First-principles data

With DFT-r2SCAN, we obtain for Hf4Ni3Al16 (P4/mmm) a N_5d(E_F) of Hf in states/(eV·Hf atom) of 0.74, a N_3d(E_F) of Ni in states/(eV·Ni atom) of 0.34 and a N_3p(E_F) of Al in states/(eV·Al atom) of 0.19.
With DFT-r2SCAN, we obtain for La6CoIn2Ga (R-3) a N_5d(E_F) of La in states/(eV·La atom) of 0.72, a N_4f(E_F) of La in states/(eV·La atom) of 0.092, a N_3d(E_F) of Co in states/(eV·Co atom) of 0.57, a N_5s(E_F) of In in states/(eV·In atom) of 0.035, a N_5p(E_F) of In in states/(eV·In atom) of 0.28 and a N_4s(E_F) of Ga in states/(eV·Ga atom) of 0.028.
With DFT-r2SCAN, we obtain for Ba4AgN (P21/c) a N_5d(E_F) of Ba in states/(eV·Ba atom) of 0.57, a N_4d(E_F) of Ag in states/(eV·Ag atom) of 0.014 and a N_2p(E_F) of N in states/(eV·N atom) of 0.10.
Calculations on Cr3Pd12Zn (P4/mmm) with DFT-r2SCAN yield a N_3d(E_F) of Cr in states/(eV·Cr atom) of 1.59, a N_4d(E_F) of Pd in states/(eV·Pd atom) of 1.10 and a N_3d(E_F) of Zn in states/(eV·Zn atom) of 0.008.
Calculations on Ta4Rh5Ga (Pmmm) with DFT-r2SCAN yield a N_5d(E_F) of Ta in states/(eV·Ta atom) of 0.95, a N_4d(E_F) of Rh in states/(eV·Rh atom) of 0.41, a N_4s(E_F) of Ga in states/(eV·Ga atom) of 0.020 and a N_4p(E_F) of Ga in states/(eV·Ga atom) of 0.27.
With DFT-r2SCAN, we obtain for ScZrB4 (P6/mmm) a N_3d(E_F) of Sc in states/(eV·Sc atom) of 0.53, a N_4d(E_F) of Zr in states/(eV·Zr atom) of 0.48 and a N_2p(E_F) of B in states/(eV·B atom) of 0.086.
Calculations on Ti2TaPtN (P4/mmm) with DFT-r2SCAN yield a N_3d(E_F) of Ti in states/(eV·Ti atom) of 0.87, a N_5d(E_F) of Ta in states/(eV·Ta atom) of 0.60, a N_5d(E_F) of Pt in states/(eV·Pt atom) of 0.30 and a N_2p(E_F) of N in states/(eV·N atom) of 0.039.
Calculations on Zr5Sb (C2/m) with DFT-r2SCAN yield a N_4d(E_F) of Zr in states/(eV·Zr atom) of 1.00, a N_5s(E_F) of Sb in states/(eV·Sb atom) of 0.023 and a N_5p(E_F) of Sb in states/(eV·Sb atom) of 0.17.